DFT results

Compound  Theory  Remark  Result
In(101)/PtSe₂ monolayer  r2SCAN+rVV10  -  Wad (unrelaxed) 0.556 J m-2; interface distance d 2.865 Å; work function Φ of the contact 3.880 eV; VL shift on addition of the two-dimensional layer 0.809 eV
Au(100)/MoSSe monolayer (Se side down)  r2SCAN+rVV10  -  Wad (unrelaxed) 0.721 J m-2; interface distance d 2.771 Å; work function Φ of the contact 5.176 eV; VL shift on addition of the two-dimensional layer 0.146 eV
Rh(110)/arsenene monolayer  r2SCAN+rVV10  the sheet didn't stay whole  Wad (unrelaxed) 3.695 J m-2; interface distance d 1.835 Å; work function Φ of the contact 4.566 eV
monolayer SnO on Mo(111)  r2SCAN+rVV10  -  Wad (unrelaxed) 1.607 J m-2; interface distance d 2.154 Å; work function Φ of the contact 4.033 eV; VL shift on addition of the two-dimensional layer -0.052 eV
VSe₂/MoSSe monolayer (Se side down)  r2SCAN+rVV10  -  Wad (unrelaxed) 0.320 J m-2; interface distance d 3.397 Å; work function Φ of the contact 5.225 eV; VL shift on addition of the two-dimensional layer 0.586 eV
TaS₂/ZrS₃ monolayer  r2SCAN+rVV10  -  Wad (unrelaxed) 0.280 J m-2; interface distance d 3.30 Å; work function Φ of the contact 6.11 eV; VL shift on addition of the two-dimensional layer -0.152 eV
Cr(110)/Bi₂Se₃ monolayer  r2SCAN+rVV10  the sheet didn't stay whole  Wad (unrelaxed) 4.831 J m-2; interface distance d 1.882 Å; work function Φ of the contact 4.943 eV; VL shift on addition of the two-dimensional layer 0.029 eV
monolayer ZrSe3 on Cu(100)  r2SCAN+rVV10  the sheet didn't stay whole  Wad (unrelaxed) 1.608 J m-2; interface distance d 2.272 Å; work function Φ of the contact 4.653 eV; VL shift on addition of the two-dimensional layer 0.226 eV
Sc(10-10)/ZrSe₂ monolayer  r2SCAN+rVV10  the sheet didn't stay whole  Wad (unrelaxed) 2.25 J m-2; interface distance d 1.72 Å; work function Φ of the contact 3.70 eV; VL shift on addition of the two-dimensional layer 1.34 eV
TiN(110)/SnS monolayer  r2SCAN+rVV10  the sheet didn't stay whole  Wad (unrelaxed) 3.578 J m-2; work function Φ of the contact 3.046 eV; VL shift on addition of the two-dimensional layer 1.935 eV
monolayer GaTe on Pt(111)  r2SCAN+rVV10  -  Wad (unrelaxed) 1.279 J m-2; interface distance d 2.421 Å; work function Φ of the contact 5.819 eV; VL shift on addition of the two-dimensional layer -1.356 eV
monolayer MoSe2 on TaS2  r2SCAN+rVV10  -  Wad (unrelaxed) 0.367 J m-2; interface distance d 3.16 Å; work function Φ of the contact 6.13 eV; VL shift on addition of the two-dimensional layer -0.546 eV
MoSi₂(110)/SnS monolayer  r2SCAN+rVV10  -  Wad (unrelaxed) 1.22 J m-2; interface distance d 2.73 Å; work function Φ of the contact 4.17 eV; VL shift on addition of the two-dimensional layer -0.438 eV
In(001)/Sb₂Te₃ monolayer  r2SCAN+rVV10  -  Wad (unrelaxed) 0.432 J m-2; interface distance d 3.055 Å; work function Φ of the contact 4.093 eV; VL shift on addition of the two-dimensional layer 0.162 eV
monolayer MoSe2 on Re(0001)  r2SCAN+rVV10  -  Wad (unrelaxed) 1.367 J m-2; interface distance d 2.519 Å; work function Φ of the contact 5.059 eV; VL shift on addition of the two-dimensional layer -0.628 eV
Os(0001)/Bi₂Se₃ monolayer  r2SCAN+rVV10  the sheet didn't stay whole  Wad (unrelaxed) 3.68 J m-2; interface distance d 2.18 Å; work function Φ of the contact 5.49 eV; VL shift on addition of the two-dimensional layer -0.274 eV